| formula | space group | functional | remark | spin moment per Ni atom [Bohr magnetons] |
|---|---|---|---|---|
| Ni5Pr | P6/mmm, hexagonal | HSEsol | 4f moments left out | 0.66 |